Computed values

When GeAs4STe6 (P-3m1) is calculated with rev-vdW-DF2, the cell volume (12 atoms) is 321.4 Å³. We ran LDA on Y$_3$La (Pm-3m, cubic) and found that its cell volume is 121.7 Å³ and its number of atoms in the cell is 4. We ran SCAN on GaAuY (P6$_3$/mmc, hexagonal) and found that its cell volume (Z = 2) is 122.6 Å³. When InTlCl$_4$ (I4$_1$/amd, tetragonal) is calculated with r2SCAN+rVV10, the cell volume is 836.4 Å³ and the number of atoms in the cell is 24. We ran r2SCAN on ZnMn$_3$Te$_4$ (P-43m, cubic) and found that its cell volume is 251.0 Å³ and its number of formula units Z is 1. When KBCl$_4$ (I4$_1$/a, tetragonal) is calculated with PBE, the cell volume (Z = 4) is 697.7 Å³ and the volume per atom is 29.07 Å³. We ran r2SCAN on ZrMo2O6 (P21/c) and found that its cell volume (72 atoms) is 822.2 Å³. When chalcopyrite ZnSiN$_2$ is calculated with PBEsol, the cell volume (16 atoms) is 163.3 Å³ and the volume per atom is 10.21 Å³. We ran LDA on Ga$_2$In$_2$N$_3$Sb (P1, triclinic) and found that its cell volume is 137.5 Å³ and its number of formula units Z is 1. When BaV$_2$O$_6$·H$_2$O (P2$_1$2$_1$2$_1$, orthorhombic) is calculated with optB88-vdW, the cell volume (Z = 4) is 651.4 Å³ and the volume per atom is 13.57 Å³. When Ga$_2$Cu$_2$TeS$_3$ (C2, monoclinic) is calculated with PET-MAD-S 1.6 (machine-learned potential), the cell volume (16 atoms) is 329.4 Å³. When Ba$_3$BO$_3$P (P6$_3$/mmc, hexagonal) is calculated with r2SCAN, the cell volume is 358.6 Å³ and the number of formula units Z is 2. We ran SevenNet-l3i5 (machine-learned potential) on Pd$_4$W (I4/m, tetragonal) and found that its cell volume (10 atoms) is 151.8 Å³ and its volume per atom is 15.18 Å³. When CrMgO$_4$ (Cmcm, orthorhombic) is calculated with PBEsol, the cell volume (Z = 4) is 290.1 Å³ and the volume per atom is 12.09 Å³. When Zn$_3$Fe$_2$V (P4/mmm, tetragonal) is calculated with SevenNet-l3i5 (machine-learned potential), the cell volume is 77.80 Å³ and the number of atoms in the cell is 6. When HfPtSe2Te2 (Pm) is calculated with PBE+D3(BJ), the cell volume (Z = 1) is 146.7 Å³. When AlY$_3$O$_6$ (Cm, monoclinic) is calculated with PBEsol, the cell volume (Z = 2) is 277.9 Å³. When Mo$_2$Si (I4/mcm, tetragonal) is calculated with r2SCAN, the cell volume is 173.2 Å³ and the number of formula units Z is 4. When WSSe (P-3m1, trigonal) is calculated with r2SCAN+D3(BJ), the cell volume (Z = 2) is 115.4 Å³. When maricite NaMnPO4 (Pnma) is calculated with r2SCAN (remark: not the ground state), the cell volume (28 atoms) is 330.8 Å³. We ran r2SCAN on Pb$_3$Lu$_6$O$_2$ (I4/mmm, tetragonal) and found that its cell volume is 505.2 Å³, its number of atoms in the cell is 22 and its volume per atom is 22.96 Å³. When Nb$_4$C$_3$Al MAX phase is calculated with PBEsol, the cell volume (16 atoms) is 202.8 Å³. We ran PBE on zinc-blende InP (F-43m) and found that its cell volume is 211.8 Å³ and its number of atoms in the cell is 8. We ran PBEsol on KAsSeO6 (P312) and found that its cell volume is 123.4 Å³, its number of atoms in the cell is 9 and its volume per atom is 13.71 Å³.